Rb2USb2Se6 in C2/m by r2SCAN+rVV10 -> E(VB) − E(VB−1) in the spin channel of the valence-band maximum 0.00 eV
MgTa4Ru5 in P4/mmm by r2SCAN meta-GGA -> σ_abs/V for a small spherical nanoparticle in water at λ = 400–700 nm 7.8 μm²/μm³, σ_abs/V for a small spherical nanoparticle in water at λ = 700–1350 nm 5.1 μm²/μm³
TaMoCN in P3m1, trigonal, under biaxial strain of -1% in the (0001) plane by r2SCAN meta-GGA -> density of states within about 0.4 eV of the Fermi energy 0.347 states/eV per atom, ΔE vs. the undeformed cell 5.017 meV/atom, direction-averaged in-plane stress σ_ip (positive for tension) -7.486 GPa
HfPtCu in I4mm, tetragonal by r2SCAN meta-GGA -> Cu NQCC (absolute value) 10.4 MHz, frequency of the uppermost Cu NQR line 5.22 MHz
La₈GaAl₂ in C2/m, monoclinic by r2SCAN meta-GGA -> plasma frequency 2.09 eV, Fermi-surface rms average of v_F 2.35 ×10⁵ m/s, resistivity–mean free path product (ρλ) 28.7 ×10⁻¹⁶ Ω m², minimum plasma frequency 2.00 eV, maximum plasma frequency 2.23 eV, resistivity–mean free path product along the best axis 26.4 ×10⁻¹⁶ Ω m²
Rh₃InC in Pm3̄m, cubic by r2SCAN meta-GGA -> plasma frequency 1.10 eV, Fermi-surface rms average of v_F 1.94 ×10⁵ m/s, resistivity–mean free path product (ρλ) 94.2 ×10⁻¹⁶ Ω m²
KLi₂NpBr₆ in R3, rhombohedral by r2SCAN+rVV10 shifted to the HSE06 gap -> energy at which direct absorption first reaches 1 per micrometre 4.04 eV, computed absorption onset energy minus bandgap 0.20 eV, energy at which direct absorption first reaches 10 per micrometre 5.16 eV, optical absorption coefficient for vertical transitions at a wavelength of 589 nm 0.00 per μm, theoretical maximum power conversion efficiency of a 0.5 μm thick solar cell from direct absorption 0.1 %
MgB2O4 in Pbcn, at 600 K by r2SCAN meta-GGA -> phonon thermal conductivity along the a axis 2.5 W/m-K, κ_L along b 8.4 W/m-K, lattice thermal conductivity κ_l in the c direction 2.3 W/m-K
KBiF₄ in I4₁/amd, tetragonal by HSE12s -> computed bandgap 6.10 eV
Sr₂CaIr in Pnma, orthorhombic by r2SCAN meta-GGA -> density of states at the Fermi energy including spin-orbit interaction 0.46 per eV per atom
ErAlO₃ in R3̄c, rhombohedral by rigid-ion Morse (force field) -> lowest zone-center optical phonon frequency (negative if imaginary) -89.05 cm-1
NiIr₂Ga₃ in P4/mmm, tetragonal by r2SCAN meta-GGA -> plasma frequency 4.81 eV, Fermi-surface rms average of v_F 6.14 ×10⁵ m/s, resistivity–mean free path product (ρλ) 13.9 ×10⁻¹⁶ Ω m², minimum plasma frequency 4.66 eV, maximum plasma frequency 5.11 eV, resistivity–mean free path product along the best axis 12.2 ×10⁻¹⁶ Ω m²
B₄Al₃Sb₄As₃ in Imm2, orthorhombic by PET-OMat-S (machine-learned potential) -> shear modulus (VRH average) 36.86 GPa, E_VRH 95.39 GPa, polycrystalline Poisson's ratio ν (Hill average) 0.294, Vickers hardness H_V from an empirical formula 5.565 GPa, v_L (polycrystal) 5.139 km/s, transverse sound velocity v_t of the polycrystalline aggregate 2.776 km/s
C16H18ClNO2S in P-1 by r2SCAN+rVV10 -> convex hull distance ΔE_hull 233 meV/atom, cohesive energy per atom 4.75 eV per atom, crystal density 1.44 g/cc
Sc₃Cu₃Bi₄ in I4̄3d, cubic by r2SCAN meta-GGA -> G 38.7 GPa, Young's modulus (Y) 99.4 GPa, Poisson's coefficient ν 0.28, crystal density 8.93 g/cc, bulk modulus −V(∂P/∂V) 76.8 GPa, elastic anisotropy index Aᵁ 0.05
CsRbLi₂Zn₂O₄ in C222, orthorhombic, uniaxially strained by +2% along [001], zero transverse strain by DFT (PBEsol) -> lowest zone-center optical phonon frequency (negative if imaginary) 39.41 cm-1, average high-frequency dielectric constant 3.779, polarization-averaged long-wavelength refractive index 1.944
V₂Ni₉Sn in P4/mmm, tetragonal by r2SCAN meta-GGA -> stiffness coefficient c11 304 GPa, stiffness coefficient c12 169 GPa, stiffness coefficient c13 169 GPa, stiffness coefficient c33 291 GPa, stiffness coefficient c44 114 GPa, stiffness coefficient c66 129 GPa
Ti2MnFePt2Al2 in P-4m2 by r2SCAN meta-GGA (remark: metallic, and in good metals electrons carry most of the heat) -> Pugh's ratio B/G 1.91, longitudinal elastic wave velocity (v_l) 5.82 km/s, S-wave velocity V_S 3.23 km/s, mean sound speed 3.60 km/s, Debye temperature T_D 448 K, κ_ph,min 1.2 W/m-K
NaGaO₂ in R3̄m, rhombohedral by r2SCAN meta-GGA -> isochoric specific heat capacity (298 K) 0.631 J/(g K)
MgHfBi in P4/nmm by r2SCAN meta-GGA (remark: metallic, and in good metals electrons carry most of the heat) -> Pugh's ratio B/G 1.78, longitudinal elastic wave velocity (v_l) 3.57 km/s, S-wave velocity V_S 2.02 km/s, mean sound speed 2.25 km/s, Debye temperature T_D 232 K, κ_ph,min 0.51 W/m-K
NdPdZn in P6̄2m, hexagonal by r2SCAN meta-GGA -> wavelength of the dip in reflectivity 410 nm, reflectivity at the dip 43 %
Na₅BiSe₄ in Immm, orthorhombic by r2SCAN+rVV10 -> E(VB) − E(VB−1) 0.28 eV
Hf4InC2Se in P-6m2 by r2SCAN meta-GGA -> stiffness coefficient c11 306 GPa, stiffness coefficient c12 72.7 GPa, stiffness coefficient c13 78.6 GPa, stiffness coefficient c33 289 GPa, stiffness coefficient c44 108 GPa
Zn₂TaN₃ in Cmc2₁, orthorhombic, Li(Zn) center by r2SCAN with HSE06 band edges (remark: further charges may be stable) -> number of unpaired spins in charge state 0 1, number of unpaired spins in charge state -1 0.00
GaAsO₄ in C222₁, orthorhombic by HSE06 hybrid DFT -> computed bandgap 5.41 eV
Li₂RaGeSe₄ in I4̄2m, tetragonal, under biaxial strain of -0.8% in the (001) plane by DFT (PBEsol) -> mean atomic volume 25.8 A^3/atom
Ca2RhSn6 in Amm2 by r2SCAN meta-GGA -> density of states at the Fermi energy including spin-orbit interaction 0.51 per eV per atom
amorphous La0.6Si0.4O1.24N0.31 on 4H-SiC by r2SCAN with hybrid band edges (remark: a learned potential made the glass) -> valence band offset E_v(4H-SiC) − E_v(La₀.₆Si₀.₄O₁.₂₄N₀.₃₁) 0.988 eV
Ba₂MgAsP in Cmc2₁, orthorhombic by r2SCAN+rVV10 -> root-mean-square displacement of Ba along one axis at 0 K 0.041 Å, root-mean-square displacement of Mg along one axis at 0 K 0.060 Å, root-mean-square displacement of As along one axis at 0 K 0.044 Å, root-mean-square displacement of P along one axis at 0 K 0.055 Å
Cu₃Se₂ in R32, rhombohedral, under biaxial strain of +3.6% in the (0001) plane by DFT-LDA -> density of states within about 0.2 eV of the Fermi energy 0.668 states/eV per atom
CrSnSe3 in R-3 by HSE06 hybrid DFT -> computed bandgap 0.00 eV
Mg₈Au₂Ga in C2/m, monoclinic by r2SCAN meta-GGA -> stiffness coefficient c46 -1.1 GPa